DFT results

Q: What does r²SCAN+U+rVV10 give for MnWBr₄ [C2, no. 5]?
A: The cell volume is 705.4 Å³ and the number of formula units Z is 4.

Task: estimate the PET-OMAD-S (machine-learned potential) result for Li₂SrAsH [Cmcm, no. 63].
Answer: conventional cell volume (20 atoms) 338.5 Å³

Q: What does TM give for Hg₂BeSeTe₂ [P3m1, no. 156]?
A: The unit-cell volume (6 atoms) is 170.5 Å³ and the volume per atom is 28.42 Å³.

Task: estimate the PET-OMAD-S (machine-learned potential) result for BaAl [Pm-3m, no. 221].
Answer: unit-cell volume (Z = 1) 67.27 Å³ and volume per atom 33.63 Å³

Q: What does r2SCAN give for BaMgAg₂V₂O₈ [P-3, no. 147]?
A: The unit cell volume (Z = 1) is 189.6 Å³.

Task: estimate the PBEsol result for Ni₂PtF₈ [C2/m, no. 12] (remark: not the ground state).
Answer: cell volume 255.8 Å³ and number of formula units Z 2

Task: estimate the rev-vdW-DF2 result for GeP [R-3m, no. 166].
Answer: cell volume (hexagonal axes, 12 atoms) 260.4 Å³

Q: What does r2SCAN give for rutile TiO2 [P42/mnm]?
A: The cell volume (Z = 2) is 62.41 Å³ and the volume per atom is 10.40 Å³.

Task: estimate the r2SCAN result for CaCo3Cu5 [P3m1].
Answer: unit-cell volume (Z = 8) 963.4 Å³

Q: What does r2SCAN give for NiMnO₃ [R3c, no. 161]?
A: The unit-cell volume (hexagonal axes, Z = 6) is 277.2 Å³.

Q: What does r2SCAN give for MgRuGe [P4/nmm, no. 129]?
A: The unit-cell volume (Z = 2) is 103.4 Å³.

Task: estimate the PBEsol result for HfCoNi3Ga3 [I212121].
Answer: unit cell volume (32 atoms) 404.4 Å³

Q: What does LDA give for ScAu2Zn [Fm-3m]?
A: The volume of the unit cell (Z = 4) is 263.9 Å³.

Q: What does r2SCAN give for rock-salt NaI?
A: The unit-cell volume (Z = 4) is 269.3 Å³.

Q: What does AM05 give for FeNi₂Sn₃ [Cmmm, no. 65]?
A: The unit cell volume (12 atoms) is 199.4 Å³ and the volume per atom is 16.61 Å³.

Task: estimate the LDA result for Cs₆O₂ICl [P-6m2, no. 187].
Answer: volume of the unit cell 344.7 Å³, number of formula units Z 1 and volume per atom 34.47 Å³

Task: estimate the PET-OMat-S (machine-learned potential) result for LiVPtZn [F-43m, no. 216].
Answer: volume of the conventional unit cell (16 atoms) 217.1 Å³

Task: estimate the r2SCAN result for LaCuZrN2 [P-1].
Answer: cell volume (60 atoms) 910.2 Å³ and volume per atom 15.17 Å³

Task: estimate the HSEsol result for MgGa₂S₄ [C2/c, no. 15].
Answer: unit cell volume (84 atoms) 1727 Å³

Task: estimate the PET-OMAD-S+D3(BJ) (machine-learned potential) result for InGaAs₂ [R3m, no. 160].
Answer: conventional cell volume (hexagonal axes) 592.6 Å³ and number of formula units Z 6

Q: What does TPSS give for WNi₃Cd₂ [P4/mmm, no. 123]?
A: The unit cell volume (Z = 1) is 84.49 Å³.

Q: What does PET-OMat-S (machine-learned potential) give for TiAuZnGa [Pmmm, no. 47]?
A: The unit cell volume is 64.38 Å³, the number of atoms in the cell is 4 and the volume per atom is 16.09 Å³.

Task: estimate the r2SCAN result for Sc₄S₃ [Pm-3m, no. 221].
Answer: unit cell volume (Z = 1) 135.2 Å³

Task: estimate the SG4 result for Ta₄FeCo [I422, no. 97].
Answer: volume of the conventional unit cell (12 atoms) 182.2 Å³ and volume per atom 15.18 Å³

Q: What does vdW-DF3-opt1 give for Zr₃SiSe [Cmcm, no. 63]?
A: The cell volume (20 atoms) is 407.8 Å³.

Q: What does r2SCAN give for RbLuF₄ [Pmma, no. 51]?
A: The cell volume (Z = 2) is 213.7 Å³ and the volume per atom is 17.81 Å³.

Task: estimate the r2SCAN result for La₆IrO₁₂ [R-3, no. 148].
Answer: unit-cell volume (hexagonal axes) 913.7 Å³ and number of atoms in the cell 57

Q: What does r2SCAN give for Ca₃MgAl₈ [P-4m2, no. 115]?
A: The cell volume is 246.4 Å³ and the number of atoms in the cell is 12.

Q: What does MACE-MPA-0 (machine-learned potential) give for Heusler Ni2FeSi [Fm-3m]?
A: The conventional cell volume (Z = 4) is 183.1 Å³.

Task: estimate the r2SCAN result for Zr2CN [R3m].
Answer: unit cell volume (hexagonal axes) 189.6 Å³ and number of atoms in the cell 12

Q: What does r²SCAN+rVV10 give for MnIrO₄ [I4₁md, no. 109]?
A: The conventional cell volume (Z = 4) is 236.9 Å³.

Q: What does r2SCAN give for TiTaN₂ [R3m, no. 160]?
A: The volume of the unit cell (hexagonal axes, 12 atoms) is 122.3 Å³.